Calculations on PdTeIBr [P1̄] with r2SCAN+rVV10 yield an energy above hull (E_hull) of 7 meV/atom, an energy of cohesion of 2.83 eV/atom, a mass density of 6.32 g/cc and a heat of formation with spin-orbit effects included of -0.344 eV/atom.
With r2SCAN+U, we obtain for InV(PO4)2 [C2/m] an energy above hull (E_hull) of 0.0 meV/atom and a mass density of 4.30 g/cc.
Calculations on LiInAlBr5 [C2/c] with r2SCAN+rVV10 yield an energy above hull (E_hull) of 33 meV/atom, an energy of cohesion of 3.17 eV/atom and a mass density of 3.73 g/cc.
With r2SCAN+rVV10, we obtain for C₁₈H₁₈O₄S₂ [C2] an energy above hull (E_hull) of 179 meV/atom, an energy of cohesion of 4.93 eV/atom and a mass density of 1.50 g/cc.
Calculations on NaMn(CN)3 [R-3] with r²SCAN yield an energy above hull (E_hull) of 196 meV/atom, an energy of cohesion of 5.33 eV/atom and a mass density of 2.23 g/cc.
With r2SCAN+rVV10, we obtain for C2H2N4O12 [P21/c] an energy above hull (E_hull) of 375 meV/atom, an energy of cohesion of 4.01 eV/atom and a mass density of 2.10 g/cc.
With r2SCAN+U+rVV10, we obtain for KMnSnI₅ [C2/c] an energy above hull (E_hull) of 58 meV/atom, a mass density of 4.09 g/cc and a heat of formation with spin-orbit effects included of -0.865 eV/atom.
Calculations on NaAgMnBr₆ [P312] with r2SCAN+U+rVV10 yield an energy above hull (E_hull) of 80 meV/atom and a mass density of 4.37 g/cc.
Calculations on CaB₂S₄ [R3̄] with r²SCAN yield an energy above hull (E_hull) of 41 meV/atom, an energy of cohesion of 4.77 eV/atom and a mass density of 2.15 g/cc.
In experiments on Ge(SeO3)2 (P21/c), the density is 4.336 g/cm³ (α, monoclinic, single crystal, X-ray density from lattice parameters). Calculations on Ge(SeO₃)₂ [P2₁/c] with r²SCAN yield an energy above hull (E_hull) of 0.0 meV/atom, an energy of cohesion of 4.01 eV/atom and a mass density of 4.26 g/cc.
Calculations on Rb₂ScInTe₄ [I4̄2m] with r2SCAN+rVV10 yield an energy above hull (E_hull) of 64 meV/atom, an energy of cohesion of 3.44 eV/atom, a mass density of 4.86 g/cc and a heat of formation with spin-orbit effects included of -1.116 eV/atom.
With r²SCAN, we obtain for CsCF₅ [Amm2] an energy above hull (E_hull) of 51 meV/atom, an energy of cohesion of 4.01 eV/atom and a mass density of 3.11 g/cc.
Calculations on C₄H₁₇N₂O₁₂P₃Zn₂ [Pc] with r2SCAN+rVV10 yield an energy above hull (E_hull) of 43 meV/atom, an energy of cohesion of 4.35 eV/atom and a mass density of 2.36 g/cc.
Calculations on Ca2PuO4 [Pbam] with r2SCAN+U yield an energy above hull (E_hull) of 40 meV/atom and a mass density of 6.43 g/cc.
With r²SCAN, we obtain for HfTiRh₂Sb₂ [Pm] an energy above hull (E_hull) of 7 meV/atom, an energy of cohesion of 5.49 eV/atom, a mass density of 9.47 g/cc and a heat of formation with spin-orbit effects included of -0.988 eV/atom.
With r2SCAN+rVV10, we obtain for C₃₆H₂₀Fe₄O₁₂P₂S₂ [P1̄] an energy above hull (E_hull) of 331 meV/atom, an energy of cohesion of 5.42 eV/atom and a mass density of 1.77 g/cc.